First-principles data

r²SCAN gives Hg₂ZnMg₃Sr₃Ba₃N₃ in Pmmm a formation energy of -0.46 eV per atom.

r²SCAN predicts that Pt₂MgSc in Cmmm has a formation energy of -1.10 eV per atom.

r2SCAN+rVV10 predicts that TiRu2P3 in Pnma (no spin) has a formation energy of -0.81 eV per atom.

r²SCAN gives Ti5Nb5As6 in Amm2 a formation energy of -0.79 eV per atom.